Calculated properties

crystal  space group  functional  calculated difference between the direct and fundamental G0W0 band gaps without excitonic effects [eV]
tetragonal Ge₂O₆Zr  P4₂/mnm  G0W0@r²SCAN  0.00
orthorhombic AlGaO₄Zn  Imma  G0W0@r²SCAN  0.12
triclinic BaCl₆Rb₂  P1̄  G0W0@r²SCAN  0.00